Simulation summary

a film of P2_1/m ZrS3(001) on P-3m1 La2O2S(0001) was studied in r²SCAN+rVV10, where its work of separation equals 0.41 J/m^2, its shortest nearest-neighbor distance across the interface equals 3.29 angstrom and its interface dipole barrier equals -0.10 eV.

Within r²SCAN+rVV10, a film of R-3m Ti8C5(01-12) on Fm-3m Au(100) is found to have a work of separation of 2.74 J/m^2, a shortest nearest-neighbor distance across the interface of 2.37 angstrom and a contact potential difference Φ(film) − Φ(substrate) of -1.51 eV.

Within r²SCAN+rVV10, a film of P-3m1 MgI2(0001) on Pnma LaCrO3(110) is found to have a work of separation of 0.249 J/m^2, a shortest nearest-neighbor distance across the interface of 3.37 angstrom and an interface dipole barrier of -0.0705 eV.

a film of Im-3m Ta(110) on P4mm BaTiO3(110) was studied in r²SCAN+rVV10 (remark: this method failed a lab check: work of separation), where its work of separation equals 2.24 J/m^2.

Within r²SCAN+rVV10, a film of P31c Si3N4(10-10) on P-3m1 HfS2(0001) is found to have a work of separation of 0.55 J/m^2, a shortest nearest-neighbor distance across the interface of 2.30 angstrom and an interface dipole barrier of 0.52 eV.

Within r²SCAN+rVV10, a film of P-6m2 MoP(0001) on P-4m2 Si3Ge(110) [diamond structure (100)] (remark: this method failed a lab check: work of separation) is found to have a work of separation of 4.03 J/m^2.

Im-3m Ta(110) on Fm-3m CoSi2(111) was studied in r²SCAN+rVV10, where its work of separation equals 4.38 J/m^2, its shortest nearest-neighbor distance across the interface equals 2.44 angstrom and its contact potential difference Φ(film) − Φ(substrate) equals -0.25 eV.

a film of P4/nmm BiOF(001) on P-4m2 InGaP2(001) [zincblende (100)] was studied in r²SCAN+rVV10, where its work of separation equals 0.367 J/m^2, its shortest nearest-neighbor distance across the interface equals 2.17 angstrom and its interface dipole barrier equals -1.04 eV.

Within r²SCAN+rVV10, a film of P4/mmm MnIr(101) on C2/m Pt3Si(110) is found to have a work of separation of 4.44 J/m^2, a shortest nearest-neighbor distance across the interface of 2.42 angstrom and a contact potential difference Φ(film) − Φ(substrate) of -0.63 eV.

Within r²SCAN+rVV10, a film of P-4m2 Si3Ge(112) [diamond structure (110)] on Fd-3m Bi2Sn2O7(110) is found to have a work of separation of 1.50 J/m^2 and a shortest nearest-neighbor distance across the interface of 1.64 angstrom.

a V(110)/Zr-terminated CaZrO3(010) stack was studied in r²SCAN+rVV10 (remark: this method failed a lab check: a work of adhesion's change between two substrates), where its work of separation equals 2.28 J/m^2, its adhesion energy W_ad (capped at twice the metal's surface energy) equals 2.28 J/m^2 and its equilibrium contact angle equals 103 deg.

a film of I4_1/amd ThCl4(101) on Pbcn AlTaO4(001) was studied in r²SCAN+rVV10, where its work of separation equals 0.447 J/m^2, its shortest nearest-neighbor distance across the interface equals 2.37 angstrom and its interface dipole barrier equals 0.787 eV.

Within r²SCAN+rVV10, a film of I-42d CuBSe2(110) on Fm-3m SrO(100) is found to have a work of separation of 0.306 J/m^2, a shortest nearest-neighbor distance across the interface of 3.10 angstrom and an interface dipole barrier of 0.428 eV.

Within r²SCAN+rVV10, Fd-3m Si(110) on Pm-3m LaAlO3(110), fit 2 is found to have a work of separation of 1.70 J/m^2, a shortest nearest-neighbor distance across the interface of 1.70 angstrom and an interface dipole barrier of 2.29 eV.

Within r²SCAN+rVV10, a Nb(110)/Y2O3(110) stack (remark: this method failed a lab check: a work of adhesion's change between two substrates) is found to have a work of separation of 1.59 J/m^2, an adhesion energy W_ad (capped at twice the metal's surface energy) of 1.59 J/m^2 and an equilibrium contact angle of 111 deg.

a film of Fm-3m Al(110) on P-31m Ta2N(10-10), coincidence cell 3 was studied in r²SCAN+rVV10, where its work of separation equals 3.32 J/m^2, its shortest nearest-neighbor distance across the interface equals 2.01 angstrom and its contact potential difference Φ(film) − Φ(substrate) equals 0.0350 eV.